Calculated properties

| Formula | Space group | Case | Theory | Remark | Result |
|---|---|---|---|---|---|
| ZrNb3O6 | R-3 | - | DFT (r2SCAN) | - | magnitude of the Nb quadrupole coupling constant 38.9 MHz; highest NQR transition frequency for Nb 6.37 MHz |
| ZrTi2Pd3 | P4/mmm | - | DFT (r2SCAN) | - | θCW 274 K |
| TaNb2Sn | P42/mmc | - | DFT (r2SCAN) | - | phonon cutoff energy 28 meV |
| Ag2Mn3S6 | C2/m | - | r2SCAN + SOC | - | magnetic anisotropy constant K 0.34 MJ/m³; magnetic anisotropy energy (MAE) 0.15 meV per magnetic atom; anisotropy field Ba 1.4 T; magnetic hardness parameter κ 1.06; upper bound on (BH)_max 76 kJ/m³; spin magnetization 0.62 T |
| ordered Sn0.25Ge0.75 | I-42d | - | PET-OMat-S (machine-learned potential) | - | mean atomic volume 26.9 Å3/atom |
| Au(O2)F | C2221 | - | hybrid DFT (HSE06) | - | calculated bandgap energy 1.87 eV |
| Ce3BiTe2 | P-3m1 | - | r2SCAN+rVV10 | - | net magnetization 0.06 T; magnitude of the spin polarization at the Fermi level 11 %; energy gain of the FM state over the most stable alternative spin configuration -11 meV per magnetic atom |
| CoNi2Sn4 | R-3m | - | DFT (r2SCAN) | - | volume dependence of the magnetic moment, ∂ln m/∂ln V 2.12; bulk modulus of elasticity 101 GPa |
| Hf2Cu2Ga3 | Cmcm | - | DFT (r2SCAN) | - | L* 77; redness (a*) -1; color parameter b* 5; C*ab 5 |
| La2Ag4InSn3 | P-4m2 | - | DFT (r2SCAN) | - | mean atomic volume 24.5 Å3/atom |
| monoclinic Ba2BiSbO6 | - | point defect F_O, site 8j at 0.03 0.27 0.3 | r2SCAN with HSE06 band edges | - | charge-state transition level (−/+) referenced to the VBM 2.45 eV |
| Bi4As2S3 | P-3m1 | point defect H_i | a hydrogen-like model (on r2SCAN+rVV10's band mass) | a hydrogen-like estimate | HSE06 donor ionization energy 0.00 eV; deepest defect transition level measured from the nearer of the VBM and CBM (HSE06) 0.00 eV |